Simulation summary

r2SCAN+rVV10 run on monoclinic CuSbTe (C2/m, monoclinic) finished: shear modulus = 13 GPa, Young's modulus = 33 GPa
r2SCAN+U run on cubic LaW4O12 (Im-3m, cubic) finished: hydrostatic bulk modulus = 243 GPa
hybrid DFT (HSE06) run on rhombohedral NaIrF6 (R-3, rhombohedral) finished: calculated least direct gap = 1.99 eV
hybrid DFT (HSE06) run on CaPd2Zn2 (I4/mmm) finished: formation energy = -0.63 eV/atom
r2SCAN with HSE06 band edges run on monoclinic Ag2SiSe3 (P21/c, monoclinic), silver interstitial (Ag_i), in the growth regime where the defect forms most readily finished: formation energy with Fermi level in mid gap = 0.41 eV
hybrid DFT (HSE06) run on trigonal CaYAg2Ge2 (P-3m1, trigonal) finished: density of states within about 0.2 eV of the Fermi level = 0.396 states/eV per atom, shear modulus (Hill average) = 39.21 GPa, Young's modulus (Hill average) = 97.21 GPa, elastic constant C11 = 147.2 GPa, elastic constant C12 = 45.14 GPa, elastic constant C13 = 35.49 GPa
PBEsol+DMFT at 600 K with a fixed double counting run on rhombohedral Cu2Cr3SbS8 (R-3m, rhombohedral) finished: magnetic ions' share of the states at the poorer edge of the gap by DMFT, taken as 0 if there is no gap or a wide band sets it = 0.00 %
DFT (r2SCAN) run on NbMo2Se4Te2, neutral vacant molybdenum site (VMo) (next to 6 Se) in a sheet, cell size N_atoms = 27 finished: height between the outermost atoms = 3.907 Å, mean outward shift of the defect site's first shell of neighbours = 0.017 Å, largest shift of a host atom = 0.147 Å
DFT (PBEsol) run on Sr2CuZn (Amm2) finished: volume = 28.6 Å³/atom
DFT (r2SCAN) run on hexagonal ZnO (P63mc, hexagonal) finished: highest phonon frequency = 563 cm-1, mean phonon frequency = 319 cm-1, Debye temperature of the mean phonon frequency = 611 K, widest phonon gap = 122 cm-1, zero point energy = 59.3 meV/atom, isochoric specific heat at 298 K = 0.489 J/(g K); vs experiment: ZnO (wurtzite, P63mc): Debye temperature 400 K (300 K)
DFT (r2SCAN) run on columbite MgNb2O6 finished: bulk modulus = 150 GPa
r2SCAN+rVV10 run on amorphous Zr69Si25Hf6 oxide (remark: a learned potential made the glass) finished: harmonic heat capacity (100 K) = 0.179 J/(g K), harmonic heat capacity (150 K) = 0.283 J/(g K), harmonic heat capacity (200 K) = 0.365 J/(g K), harmonic heat capacity (250 K) = 0.428 J/(g K), harmonic heat capacity (300 K) = 0.475 J/(g K), harmonic heat capacity (400 K) = 0.538 J/(g K)
DFT (r2SCAN) run on hexagonal Ba4SrRu3O12 (P63mc, hexagonal) finished: nearest neighbours (Ru–O) = 1.87 Å, nearest neighbours (Sr–O) = 2.36 Å, nearest neighbours (Ba–O) = 2.81 Å
hybrid DFT (HSE06) run on rhombohedral Sc2SiTe (R3m, rhombohedral) finished: lowest optical phonon at the zone centre (negative if imaginary) = 126.3 cm⁻¹
DFT (PBEsol) run on tetragonal MnCoZn2 (I4/mmm, tetragonal), at a pressure of 6 GPa finished: lattice constant a = 3.600 Å, lattice constant c = 7.274 Å, density = 8.617 g/cm³, mean distance to the nearest neighbour = 2.546 Å, shortest distance from Mn to its first shell of neighbours = 2.546 Å, longest distance from Mn to its first shell of neighbours = 2.559 Å
DFT (r2SCAN) run on tetragonal ScZrFeRh (P4mm, tetragonal) finished: states at the Fermi level per eV per atom of its element (Sc 3d) = 0.19, states at the Fermi level per eV per atom of its element (Zr 4d) = 0.22, states at the Fermi level per eV per atom of its element (Fe 3d) = 0.29, states at the Fermi level per eV per atom of its element (Rh 4d) = 0.21
mBJ run on monoclinic YLuSb2O8 (C2, monoclinic) finished: mean electron effective mass = 0.51 m_e
DFT (r2SCAN) run on orthorhombic YHfRh (Pnma, orthorhombic) finished: mean Bader basin volume (Y) = 16.6 Å³, mean Bader basin volume (Hf) = 17.7 Å³, mean Bader basin volume (Rh) = 31.8 Å³
DFT (r2SCAN) run on orthorhombic HoRuB4 (Pbam, orthorhombic) finished: permittivity at 633 nm (ε1) = 10, permittivity at 633 nm (ε2) = 15
Boltzmann equation in r2SCAN, with Se's mass set to 127.6 run on AgCuCdSiSe4 (I-4), temperature: 300, mass of: Se, mass: 127.6 finished: share of the lattice thermal conductivity that is tunnelling between modes at 300 K by the Boltzmann equation in r2SCAN, with one element's mass changed = 9.71 %, share of the heat-carrying phonons' scattering that is by four-phonon collisions at 300 K by the Boltzmann equation in r2SCAN, with one element's mass changed = 24.9 %, free path beyond which half of the heat is carried at 300 K by the Boltzmann equation in r2SCAN, with one element's mass changed = 43.3 nm, lattice thermal conductivity along a at 300 K by the Boltzmann equation in r2SCAN, with one element's mass changed = 1.27 W/(m K), lattice thermal conductivity along b at 300 K by the Boltzmann equation in r2SCAN, with one element's mass changed = 1.27 W/(m K), lattice thermal conductivity along c at 300 K by the Boltzmann equation in r2SCAN, with one element's mass changed = 0.99 W/(m K)
DFT (r2SCAN) run on trigonal Y2AuGa3 (P3m1, trigonal) finished: resistivity times mean free path along worst axis = 101 ×10⁻¹⁶ Ω m²
DFT (r2SCAN) run on tetragonal Sc4Si2N (I4/mmm, tetragonal) finished: calculated band gap = 0.00 eV
HSEsol run on hP12-WB2 finished: formation energy = -0.37 eV/atom
DFT (r2SCAN) run on rhombohedral LiScAlBiO6 (R3, rhombohedral), +1.5% axial strain in the [1-100] direction finished: volume = 11.0 Å³/atom